Calculated properties

r2SCAN gives sodium tetrafluoroberyllate (Ama2) a unit cell volume (Z = 4) of 322.6 Å³. PBEsol predicts that ST12 germanium has a cell volume (12 atoms) of 248.1 Å³. r2SCAN gives SnCSi22 (Amm2) a cell volume (Z = 2) of 940.0 Å³. r2SCAN predicts that SiGe (P3m1) has a cell volume of 128.5 Å³ and a number of formula units Z of 3. r2SCAN gives Cr2FeSe4 (C2/m) a unit cell volume of 271.9 Å³ and a number of atoms in the cell of 14. r2SCAN gives Y2Pt3Pd3 (Pmmm) a unit-cell volume of 137.8 Å³ and a number of atoms in the cell of 8. HSE06 predicts that GaCd2AgS4 (I-42m) has a volume of the unit cell (Z = 2) of 378.5 Å³. PBEsol predicts that SnZr2 (I4/mmm) has a unit-cell volume (Z = 2) of 130.5 Å³ and a volume per atom of 21.75 Å³. PBEsol predicts that perovskite calcium hafnium sulfide has a unit cell volume (Z = 4) of 415.1 Å³ and a volume per atom of 20.75 Å³. PET-OMAD-S (machine-learned potential) gives LiZnP (F-43m) a unit cell volume (12 atoms) of 182.4 Å³. PBEsol predicts that In2Ru3B2 (Cmmm) has a volume of the conventional unit cell (Z = 2) of 180.8 Å³. PET-OMATPES (a learned potential that was trained on r2SCAN), at its own relaxed structure and not DFT's predicts that B20 CoSi (P213) has a unit cell volume (Z = 4) of 84.24 Å³ and a volume per atom of 10.53 Å³. r2SCAN predicts that Na3As-type rubidium antimonide has a unit-cell volume (8 atoms) of 395.6 Å³. r2SCAN+rVV10 gives MgBi2Te4 (R-3m) a volume of the conventional unit cell (hexagonal axes, Z = 3) of 684.2 Å³. mBEEF predicts that LiCoN (Pmn21) has a unit cell volume (6 atoms) of 54.56 Å³. PBE+U gives FeB2O4F (P1) a conventional cell volume (Z = 3) of 208.8 Å³. r2SCAN gives CrTi2Mg (P4/mmm) a unit-cell volume (4 atoms) of 67.17 Å³ and a volume per atom of 16.79 Å³. B3PW91 predicts that Al2InYN4 (I-4) has a unit cell volume of 211.6 Å³ and a number of atoms in the cell of 16. LDA predicts that PbLi2RbSe4 (I4mm) has a unit cell volume of 366.6 Å³ and a number of formula units Z of 2. r2SCAN gives Sc3SeTeS (C2/c) a unit-cell volume (24 atoms) of 509.7 Å³ and a volume per atom of 21.24 Å³. mBEEF predicts that CdBaO2 (P3_121) has a cell volume of 239.7 Å³, a number of atoms in the cell of 12 and a volume per atom of 19.98 Å³. vdW-DF-cx predicts that high quartz (silica) has a cell volume V of 125.6 Å³ and a number of atoms in the cell of 9. PET-OMAD-S (machine-learned potential) predicts that GaIn2Sc2N5 (R-3m) has a volume of the conventional unit cell (hexagonal axes, 30 atoms) of 340.7 Å³. MACE-MPA-0 (machine-learned potential) predicts that CdHgTe2 (P-4m2) has a unit-cell volume of 147.6 Å³, a number of formula units Z of 1 and a volume per atom of 36.89 Å³.